Crystal & Space group & System & Functional & Energy relative to the P3m1 order with 20% unlike pairs [meV/atom] \\
\hline
trigonal ZrNb$_2$Si$_2$C$_5$ & P3m1 & P3m1 ordered phase, 40% dissimilar pairs & PET-OMat-S (machine-learned potential) & 53.78 \\